[r²SCAN] AlN (Aem2): unit cell volume = 265.0 Å³, number of atoms in the cell = 24
[r2SCAN+rVV10] Zr2Se (zirconium selenide) (Pnnm, no. 58): cell volume V (Z = 12) = 722.9 Å³
[r²SCAN] KNi4Sb2 (potassium nickel antimonide) (R-3m, no. 166): unit cell volume (hexagonal axes) = 399.8 Å³, number of formula units Z = 3
[MACE-MPA-0 (machine-learned potential)] SnGeSi4N8 (Pm, no. 6): unit-cell volume = 165.7 Å³, number of formula units Z = 1
[r²SCAN] Y2IrPdSi4 (yttrium iridium palladium silicide) (Amm2, no. 38): conventional cell volume = 287.0 Å³, number of atoms in the cell = 16
[GGA-PBEsol] GaIn4P4Sb (Imm2, no. 44): conventional cell volume = 517.9 Å³, number of atoms in the cell = 20
[LDA] HfSi3O8 (C2/m, no. 12): unit cell volume (24 atoms) = 210.9 Å³
[r²SCAN] Ni6GeAs (P4/mmm, no. 123): unit-cell volume = 88.76 Å³, number of atoms in the cell = 8, volume per atom = 11.10 Å³
[r²SCAN] cubic tin monotelluride: unit cell volume = 257.0 Å³, number of atoms in the cell = 8
[r²SCAN] ZrK2GeSe4 (I-42m, no. 121): volume of the unit cell (16 atoms) = 475.8 Å³
[r2SCAN+rVV10] Rh6Li3Si2Ge (Immm, no. 71): unit-cell volume (Z = 2) = 287.6 Å³
[AM05] Ca-Ga compound CaGa2 (R-3m, no. 166): unit-cell volume (hexagonal axes) = 214.1 Å³, number of atoms in the cell = 9, volume per atom = 23.79 Å³
[r²SCAN] BiCu2AlS4 (I-42m): volume of the conventional unit cell = 336.3 Å³, number of formula units Z = 2
[r²SCAN] RbGaO2 (rubidium gallium oxide) (R-3m, no. 166): cell volume V (hexagonal axes) = 156.8 Å³, number of formula units Z = 3
[GGA-PBE] post-perovskite sodium nickel trifluoride: volume of the unit cell = 232.8 Å³, number of formula units Z = 4
[r2SCAN+rVV10] Pd2SBr2 (I41/amd, no. 141): cell volume V = 572.4 Å³, number of formula units Z = 4
[r²SCAN] Ba-Mg-Au compound Ba2Mg3Au2 (C2/m, no. 12): cell volume V = 403.2 Å³, number of atoms in the cell = 14
[r2SCAN+rVV10] InSnF3 (indium tin fluoride) (Cm, no. 8): cell volume V = 192.4 Å³, number of formula units Z = 2, volume per atom = 19.24 Å³
[PBE+D3(BJ)] NbW3S8 (niobium tungsten sulfide) (Pmm2, no. 25): unit cell volume (12 atoms) = 211.5 Å³
[PET-OMat-S (machine-learned potential)] Hg5S4Se (Cm, no. 8): conventional cell volume = 554.4 Å³, number of formula units Z = 2
[rVV10] MgVI4 (magnesium vanadium iodide) (P2/m, no. 10): unit-cell volume = 200.2 Å³, number of atoms in the cell = 6, volume per atom = 33.37 Å³
[r²SCAN] zinc-blende GaP (F-43m): volume of the conventional unit cell = 162.0 Å³, number of formula units Z = 4
[AM05] Ce-Ni-Al compound CeNi2Al3 (P6/mmm, no. 191): unit cell volume = 94.92 Å³, number of atoms in the cell = 6
[r²SCAN] Nb3WO8 (niobium tungsten oxide) (Cmmm, no. 65): unit-cell volume (24 atoms) = 279.4 Å³, volume per atom = 11.64 Å³